{"formula": "triclinic In4AlGaP4Sb2", "sg": "P1", "xc": "PET-OMAD-S (machine-learned potential)", "minimum optical phonon frequency ω_min at the Γ point (imaginary modes negative) [cm⁻¹]": 17.72}
{"formula": "monoclinic Mg2TeO5", "sg": "C2/c", "case": "absolute temperature 300 K", "xc": "DFT-r2SCAN", "intragranular κ_lat along the a axis (grain size 100 nm) [W/(m K)]": 5.0, "κL along b in a single 100 nm grain [W/(m K)]": 5.8, "lattice thermal conductivity along the c axis within a single 100 nm grain [W/(m K)]": 9.4}
{"formula": "silver (001) deposited on calcium titanate (100) (orthorhombic perovskite structure)", "xc": "r2SCAN+rVV10", "interfacial separation [angstrom]": 2.18}
{"formula": "rhenium (0001) contact to ML palladium diselenide", "xc": "r2SCAN+rVV10", "remark": "the sheet didn't stay whole", "unrelaxed W_sep [J m-2]": 4.000, "interfacial spacing [angstrom]": 2.103, "contact work function [eV]": 5.038, "vacuum level change (sheet-covered minus bare surface) [eV]": 0.186}
{"formula": "monoclinic sodium lithium arsenide (Na2LiAs2)", "sg": "C2/m", "xc": "DFT-r2SCAN", "worst-axis ρ0λ [×10⁻¹⁶ Ω m²]": 50.7}
{"formula": "cubic sodium platinum hydride (Na2PtH6)", "sg": "Fm-3m", "xc": "DFT-r2SCAN", "minimum platinum–hydrogen bond distance d_min [angstrom]": 1.64, "minimum sodium–hydrogen bond distance d_min [angstrom]": 2.58}
{"formula": "face-centered cubic gadolinium metal", "xc": "DFT-r2SCAN", "volume-specific absorption cross-section σ_abs/V of a small sphere in H₂O (400–700 nm) [μm²/μm³]": 19, "volume-specific absorption cross-section σ_abs/V of a small sphere in H₂O (700–1350 nm) [μm²/μm³]": 6.8}
{"formula": "monoclinic strontium gallium arsenide (SrGa2As2)", "sg": "P2/m", "xc": "HSE06 with spin–orbit coupling", "intrinsic conductivity normalised by the relaxation time τ at 600 K [×10¹⁸ per Ω m s]": 0.00090, "intrinsic conductivity normalised by the relaxation time τ at 900 K [×10¹⁸ per Ω m s]": 0.025}
{"formula": "orthorhombic Zr2As2TeS", "sg": "Imm2", "xc": "DFT-r2SCAN", "volume-specific absorption cross-section σ_abs/V of a small sphere in H₂O (400–700 nm) [μm²/μm³]": 11, "volume-specific absorption cross-section σ_abs/V of a small sphere in H₂O (700–1350 nm) [μm²/μm³]": 5.4}
{"formula": "trigonal GeAs4Te7", "sg": "P-3m1", "case": "free holes", "xc": "r2SCAN with spin–orbit coupling", "remark": "The undoped crystal's own electrons and holes change the coefficient by 10 μV/K or more up to 10¹⁸ per cm³ at 300 K, up to 10¹⁹ at 600 K and up to 10²⁰ at 900 K, and the second set's often at heavier doping and lower temperature too. Those values, of which some even have their sign reversed, hang on the gap, and on giving electrons and holes the same relaxation time. r2SCAN usually makes a gap too narrow", "S (900 K, doping 1e+20 cm⁻³) [μV/K]": 157, "S (900 K, doping 1e+21 cm⁻³) [μV/K]": 81}
{"formula": "Fe3B0.5C0.5", "sg": "Pnma", "case": "statistically disordered mixed crystal", "xc": "DFT-r2SCAN", "mixing enthalpy [meV per atom]": 8.7, "interaction parameter Ω [eV per shared site]": 0.139, "net spin moment ms [Bohr magnetons per atom]": 1.79, "mass per unit volume [g/cc]": 7.59, "deviation from Vegard's law, (V − V_Vegard)/V_Vegard [%]": 0.1}
{"formula": "monoclinic strontium vanadium oxide (Sr4V4O11)", "sg": "Pm", "xc": "r2SCAN+U and HSE06", "remark": "signs depend on the cell's orientation", "piezoelectric tensor component e11 [C/m²]": -1.10, "piezoelectric tensor component e12 [C/m²]": -0.17, "piezoelectric tensor component e13 [C/m²]": -0.15, "piezoelectric tensor component e15 [C/m²]": -0.25, "piezoelectric tensor component e24 [C/m²]": 0.38, "piezoelectric tensor component e26 [C/m²]": -0.09}
{"formula": "orthorhombic lanthanum indate (001)/tetragonal germanium dioxide (110) heterostructure", "xc": "r2SCAN+rVV10 with HSE06 band edges", "valence-band offset (LaInO3 minus GeO2) [eV]": 0.746, "conduction-band offset (LaInO3 minus GeO2) [eV]": 1.35}
{"formula": "trigonal BaNiTeO6", "sg": "P312", "xc": "r2SCAN+U", "Ba 5p electron count per atom (filled states)": 5.9, "centroid of the occupied Ba 5p PDOS (E_VBM = 0) [eV]": -9.88, "Ni 3d electron count per atom (filled states)": 8.0, "centroid of the occupied Ni 3d PDOS (E_VBM = 0) [eV]": -3.32, "Te 5s electron count per atom (filled states)": 0.7, "centroid of the occupied Te 5s PDOS (E_VBM = 0) [eV]": -8.79}
{"formula": "CsRb2BiF6", "sg": "R3", "xc": "HISS+SOC", "calculated lowest direct bandgap [eV]": 6.280}
{"formula": "triclinic Cs2U3O8(TeO3)2", "sg": "P-1", "xc": "DFT-r2SCAN", "mean atoms-in-molecules (AIM) charge on Cs [e]": 0.91, "mean atoms-in-molecules (AIM) charge on U [e]": 3.05, "mean atoms-in-molecules (AIM) charge on Te [e]": 2.37, "mean atoms-in-molecules (AIM) charge on O [e]": -1.12}